{"compound": "HfSi", "space_group": "Fm3̄m", "method": "DFT-r2SCAN", "conventional cell volume [Å³]": 152.7, "number of atoms in the cell": 8}
{"compound": "CuZn₃GaS₅", "space_group": "C222₁", "method": "DFT-r2SCAN", "conventional cell volume (40 atoms) [Å³]": 766.8, "volume per atom [Å³]": 19.17}
{"compound": "Ba₂CrFeO₅", "space_group": "Cc", "method": "PBE+U", "conventional cell volume (36 atoms) [Å³]": 565.6}
{"compound": "Pt₅Al₃", "space_group": "Cmmm", "method": "r²SCAN+SOC", "conventional cell volume (Z = 2) [Å³]": 232.3}
{"compound": "Sr₂AgCuO₄", "space_group": "P4/mmm", "method": "DFT-PBEsol", "conventional cell volume (Z = 1) [Å³]": 110.2, "volume per atom [Å³]": 13.77}
{"compound": "Cd₄AsSe₂I", "space_group": "Ama2", "method": "DFT-PBEsol", "conventional cell volume [Å³]": 966.4, "number of atoms in the cell": 32}
{"compound": "LaBiO₃", "space_group": "R3c", "method": "DFT (LDA)", "conventional cell volume (hexagonal axes, Z = 6) [Å³]": 491.9, "volume per atom [Å³]": 16.40}
{"compound": "Cs₃FI₂", "space_group": "P3̄m1", "method": "DFT-PBEsol", "conventional cell volume (6 atoms) [Å³]": 260.8}
{"compound": "LiAgSe", "space_group": "Cmme", "method": "DFT-HSE06", "conventional cell volume (12 atoms) [Å³]": 265.9}
{"compound": "ordered AlSb₀.₄As₀.₆", "space_group": "Cm", "method": "PET-MAD-S 1.6 (machine-learned potential)", "conventional cell volume [Å³]": 508.2, "number of atoms in the cell": 20}
{"compound": "Ba₂CaNbSe₆", "space_group": "C2/m", "method": "DFT-PBEsol", "conventional cell volume (Z = 2) [Å³]": 557.1, "volume per atom [Å³]": 27.86}
{"compound": "CuAu-ordered CuInS₂", "space_group": "P4̄m2", "method": "DFT-r2SCAN", "conventional cell volume (Z = 1) [Å³]": 84.87}
{"compound": "Ni2SiSe4", "space_group": "Fd-3m", "method": "WC", "conventional cell volume [Å³]": 1038, "number of formula units Z": 8, "volume per atom [Å³]": 18.53}
{"compound": "Pd₂AuCu₃", "space_group": "P4/mmm", "method": "EAM (force field)", "conventional cell volume (6 atoms) [Å³]": 83.22}
{"compound": "ordered PtS₀.₆Se₁.₂Te₀.₂", "space_group": "P3m1", "method": "rev-vdW-DF2", "conventional cell volume (15 atoms) [Å³]": 300.9}
{"compound": "CuOF", "space_group": "Pna2₁", "method": "DFT (LDA)", "remark": "doubtful", "conventional cell volume [Å³]": 481.7, "number of atoms in the cell": 48}